First-principles data

Crystal	Space group	Method	Result
AgNbO$_{2}$S	#46	DFT (PBEsol)	volume of the conventional unit cell (20 atoms) 299.3 Å³; volume per atom 14.97 Å³
Ca2FeO4	Cmce	r2SCAN+U	unit cell volume (28 atoms) 333.8 Å³
Ti$_{4}$V$_{5}$	#139	PET-OMat-S (machine-learned potential)	cell volume V (Z = 2) 271.9 Å³
BiNbMo4O16	Pma2	r2SCAN meta-GGA	cell volume 599.3 Å³; number of formula units Z 2
Hg$_{2}$TeS	#115	DFT-LDA	unit cell volume 115.1 Å³; number of formula units Z 1
intermetallic TbNi₄Au	F-43m	PET-OMat-S (machine-learned potential)	unit cell volume (Z = 4) 339.3 Å³
TiCu$_{3}$S$_{4}$	#215	MACE-MPA-0 (machine-learned potential)	volume of the unit cell 164.9 Å³; number of atoms in the cell 8
Fe$_{14}$CoAl	#65	r2SCAN meta-GGA	cell volume (Z = 2) 376.6 Å³
Ba2SrPbTeS3	Pm	DFT (PBEsol)	unit-cell volume (Z = 1) 250.1 Å³; volume per atom 31.26 Å³
PbO	Fm-3m	DFT (PBEsol)	conventional cell volume (8 atoms) 138.8 Å³
MgHgSe$_{2}$	#156	DFT (PBEsol)	volume of the unit cell 220.2 Å³; number of formula units Z 2; volume per atom 27.52 Å³
TiNbC$_{2}$	#166	MACE-MPA-0 (machine-learned potential)	cell volume V (hexagonal axes, 12 atoms) 129.5 Å³
Ba3Pd2Ag2	Immm	r2SCAN meta-GGA	unit cell volume (Z = 2) 426.0 Å³
Ba$_{3}$Er$_{2}$P$_{4}$S$_{16}$	#60	r2SCAN meta-GGA	volume of the unit cell (Z = 4) 2513 Å³
CrAlSi	P4/mmm	r2SCAN meta-GGA	volume of the conventional unit cell (Z = 4) 153.5 Å³
CrTeCl	#156	r2SCAN+rVV10	cell volume (3 atoms) 74.19 Å³
Mg$_{14}$HfSn	#38	DFT (PBE)	conventional cell volume 722.1 Å³; number of formula units Z 2
PdICl	#14	r2SCAN+rVV10	unit-cell volume (Z = 4) 324.8 Å³
Ti$_{2}$AgSn	#123	r2SCAN meta-GGA	unit cell volume (4 atoms) 72.84 Å³
Ca$_{2}$GeSiN$_{4}$	#121	r2SCAN meta-GGA	unit cell volume 209.4 Å³; number of atoms in the cell 16
B$_{2}$NAs	#156	DFT-LDA	volume of the conventional unit cell (Z = 3) 140.0 Å³; volume per atom 11.66 Å³
Cu$_{2}$Zn$_{3}$(SO$_{4}$)$_{2}$(OH)$_{6}$·4H$_{2}$O	#2	r2SCAN+rVV10	cell volume V 348.7 Å³; number of formula units Z 1
rock-salt cadmium monosulfide	#225	DFT (PBE)	unit cell volume 167.0 Å³; number of atoms in the cell 8; volume per atom 20.87 Å³
TiPd$_{3}$Au$_{2}$	#65	EAM (force field)	cell volume V 193.9 Å³; number of formula units Z 2